Computed values

| Compound | Space group | Case | Theory | Result |
|---|---|---|---|---|
| Pt₇Pd | Fm3̄m | at 6 GPa | PBEsol+DMFT | electronic heat capacity coefficient γ 31.760 mJ/(mol K²) |
| PdAg₅ | Immm | - | DFT (r2SCAN) | energy above hull 80 meV/atom; cohesive energy 3.05 eV/atom; states at Fermi level 0.26 per eV per atom; unenhanced Sommerfeld coefficient 3.66 mJ/(mol K²); density 10.41 g/cm³ |
| Hf2Ir2Sn | P4/mbm | - | DFT (r2SCAN) | energy above hull 60 meV/atom; cohesive energy 6.88 eV/atom; states at Fermi level 0.15 per eV per atom; unenhanced Sommerfeld coefficient 1.70 mJ/(mol K²); density 15.29 g/cm³; formation energy with spin-orbit coupling -0.832 eV/atom |
| Yb2AmNbO6 | Pc | - | DFT (r2SCAN) | cohesive energy 6.27 eV/atom; states at Fermi level 0.78 per eV per atom; unenhanced Sommerfeld coefficient 18.4 mJ/(mol K²); density 9.68 g/cm³; formation energy with spin-orbit coupling -3.293 eV/atom |
| Ba₂ZnB₆O₁₂ | P1̄ | - | DFT (r2SCAN) | vibrational entropy (50 K) 38 J/(mol K); vibrational entropy (100 K) 116 J/(mol K); vibrational entropy (200 K) 254 J/(mol K); vibrational entropy (298 K) 365 J/(mol K); vibrational entropy (600 K) 626 J/(mol K); vibrational entropy (1000 K) 859 J/(mol K) |
| La₃Cu₃Ga₈ | Immm | - | DFT (r2SCAN) | energy above hull 100 meV/atom; cohesive energy 3.81 eV/atom; states at Fermi level 0.21 per eV per atom; unenhanced Sommerfeld coefficient 7.0 mJ/(mol K²); density 7.25 g/cm³ |
| alpha-P3N5 | C2/c | - | DFT (r2SCAN) | vibrational entropy (50 K) 4.0 J/(mol K); vibrational entropy (100 K) 16.8 J/(mol K); vibrational entropy (200 K) 52.8 J/(mol K); vibrational entropy (298 K) 89.6 J/(mol K); vibrational entropy (600 K) 183.2 J/(mol K); vibrational entropy (1000 K) 271.2 J/(mol K) |
| PdNi5 | P-3m1 | (10-10) surface, 4.4 Å film | PBEsol+DMFT | electronic heat capacity coefficient γ 200.82 mJ/(mol K²) |
| TlCuPu₂O₈ | Cmmm | - | DFT (r2SCAN) | energy above hull 101 meV/atom; cohesive energy 4.92 eV/atom; states at Fermi level 0.09 per eV per atom; unenhanced Sommerfeld coefficient 2.5 mJ/(mol K²); density 9.19 g/cm³; formation energy with spin-orbit coupling -2.044 eV/atom |
| LaMg₂MnN₄ | Pmn2₁ | - | DFT (r2SCAN) | vibrational entropy (50 K) 12.0 J/(mol K); vibrational entropy (100 K) 37.6 J/(mol K); vibrational entropy (200 K) 96.0 J/(mol K); vibrational entropy (298 K) 149.6 J/(mol K); vibrational entropy (600 K) 267.2 J/(mol K); vibrational entropy (1000 K) 364.0 J/(mol K) |
| MgTiRuIr | F4̄3m | - | PBEsol+DMFT | electronic heat capacity coefficient γ 7.164 mJ/(mol K²) |
| W₂CrAl | Immm | - | DFT (r2SCAN) | energy above hull 104 meV/atom; cohesive energy 5.76 eV/atom; states at Fermi level 0.26 per eV per atom; unenhanced Sommerfeld coefficient 2.48 mJ/(mol K²); density 12.61 g/cm³; formation energy with spin-orbit coupling -0.001 eV/atom |
| Sc₃Ga₃Si | Imm2 | - | DFT (r2SCAN) | energy above hull 70 meV/atom; cohesive energy 4.26 eV/atom; states at Fermi level 0.54 per eV per atom; unenhanced Sommerfeld coefficient 8.96 mJ/(mol K²); density 4.67 g/cm³ |
| Mg₅Pt₄Cu | P4/mmm | - | DFT (r2SCAN) | energy above hull 36 meV/atom; cohesive energy 4.26 eV/atom; states at Fermi level 0.23 per eV per atom; unenhanced Sommerfeld coefficient 5.4 mJ/(mol K²); density 10.42 g/cm³; formation energy with spin-orbit coupling -0.707 eV/atom |
| MnCoP₂ | Pmc2₁ | - | DFT (r2SCAN) | energy above hull 55 meV/atom; cohesive energy 4.21 eV/atom; states at Fermi level 0.41 per eV per atom; unenhanced Sommerfeld coefficient 3.84 mJ/(mol K²); density 6.25 g/cm³ |
| BaBiP | Cmcm | - | r2SCAN+rVV10 | energy above hull 51 meV/atom; cohesive energy 3.64 eV/atom; states at Fermi level 0.41 per eV per atom; unenhanced Sommerfeld coefficient 2.91 mJ/(mol K²); density 6.56 g/cm³; formation energy with spin-orbit coupling -0.875 eV/atom |
| La₃Pt₄Si₄ | Immm | - | DFT (r2SCAN) | energy above hull 21 meV/atom; cohesive energy 6.03 eV/atom; states at Fermi level 0.59 per eV per atom; unenhanced Sommerfeld coefficient 15.3 mJ/(mol K²); density 9.68 g/cm³; formation energy with spin-orbit coupling -1.189 eV/atom |
| HoNiGe | Pnma | - | ab initio molecular dynamics (r2SCAN, at a learned potential's melting point) | heat of fusion by ab initio dynamics 99.9 kJ/mol; change of volume on melting 7.9 %; volume of the crystal at the calculated melting point, by ab initio dynamics 19.00 Å³ per atom; density of the melt at the calculated melting point, by ab initio dynamics 8.00 g/cm³; mean diffusion coefficient of the melt's atoms at the calculated melting point, by ab initio dynamics 2.4 10⁻⁵ cm²/s; density of states at the Fermi level of the melt at the calculated melting point, by ab initio dynamics 0.62 per eV and atom |
| Hf₃PdPt₁₂ | P4/mmm | - | DFT (r2SCAN) | energy above hull 3 meV/atom; cohesive energy 6.59 eV/atom; states at Fermi level 0.63 per eV per atom; unenhanced Sommerfeld coefficient 23.8 mJ/(mol K²); density 19.5 g/cm³; formation energy with spin-orbit coupling -0.854 eV/atom |
| BaPH | R3m | - | DFT (r2SCAN) | vibrational entropy (50 K) 12.9 J/(mol K); vibrational entropy (100 K) 34.8 J/(mol K); vibrational entropy (200 K) 66.9 J/(mol K); vibrational entropy (298 K) 89.1 J/(mol K); vibrational entropy (600 K) 132.9 J/(mol K); vibrational entropy (1000 K) 167.4 J/(mol K) |
| LaIrF₇ | P2₁/c | - | DFT (r2SCAN) | vibrational entropy (50 K) 26.1 J/(mol K); vibrational entropy (100 K) 79.2 J/(mol K); vibrational entropy (200 K) 173.7 J/(mol K); vibrational entropy (298 K) 243.9 J/(mol K); vibrational entropy (600 K) 386.1 J/(mol K); vibrational entropy (1000 K) 497.7 J/(mol K) |
| Ni8N | Fm-3m | +0.5% uniaxial strain along [001] | PBEsol+DMFT | electronic heat capacity coefficient γ 86.598 mJ/(mol K²) |
| Nb₄ZnC₂Sb | P6̄m2 | - | DFT (r2SCAN) | energy above hull 107 meV/atom; cohesive energy 6.05 eV/atom; states at Fermi level 0.42 per eV per atom; unenhanced Sommerfeld coefficient 7.84 mJ/(mol K²); density 7.96 g/cm³; formation energy with spin-orbit coupling -0.424 eV/atom |
| CaPt3Ga2 | P6/mmm | - | DFT (r2SCAN) | energy above hull 0.0 meV/atom; cohesive energy 5.07 eV/atom; states at Fermi level 0.20 per eV per atom; unenhanced Sommerfeld coefficient 2.76 mJ/(mol K²); density 11.89 g/cm³; formation energy with spin-orbit coupling -0.908 eV/atom |